Simulation summary

formula, symmetry, theory, result
MgScInCl6, P-31c, r2SCAN+rVV10, Sc–Cl nearest-neighbor distance 2.49 Å; Mg–Cl nearest-neighbor distance 2.50 Å; In–Cl nearest-neighbor distance 3.12 Å
NaErO2, R-3m, r2SCAN, Er–O nearest-neighbor distance 2.26 Å; Na–O nearest-neighbor distance 2.50 Å
Y2MnFeCl2, P3m1, r2SCAN+rVV10, Mn–Fe nearest-neighbor distance 2.23 Å; Y–Cl nearest-neighbor distance 2.79 Å
Cs2MnH6, P63mc, r2SCAN, Mn–H nearest-neighbor distance 1.64 Å; Cs–H nearest-neighbor distance 3.14 Å
La3SnGe, Fmmm, r2SCAN, shortest Sn–Sn distance 2.94 Å; La–Ge nearest-neighbor distance 3.13 Å
Cu6AlSi, P4/mmm, r2SCAN, shortest Cu–Cu distance 2.53 Å; Cu–Si nearest-neighbor distance 2.53 Å; Cu–Al nearest-neighbor distance 2.56 Å
CsPuH2F6, C2/c, r2SCAN, H–F nearest-neighbor distance 1.07 Å; Pu–F nearest-neighbor distance 2.34 Å; Cs–F nearest-neighbor distance 2.89 Å
Al2O3, P1, r2SCAN, Al–O nearest-neighbor distance 1.74 Å
La2Ir9Al16, Immm, r2SCAN, Ir–Al nearest-neighbor distance 2.45 Å; La–Al nearest-neighbor distance 3.23 Å
Ti5MoPd4, P4/mmm, r2SCAN, Ti–Pd nearest-neighbor distance 2.70 Å; Ti–Mo nearest-neighbor distance 2.71 Å
C18H18O6Zn, C2, r2SCAN+rVV10, H–O nearest-neighbor distance 0.98 Å; H–C nearest-neighbor distance 1.08 Å; C–O nearest-neighbor distance 1.26 Å; shortest C–C distance 1.34 Å; Zn–O nearest-neighbor distance 1.99 Å
Rb2NaCu2Br6, C2/m, r2SCAN+U+rVV10, Cu–Br nearest-neighbor distance 2.32 Å; Na–Br nearest-neighbor distance 2.89 Å; Rb–Br nearest-neighbor distance 3.42 Å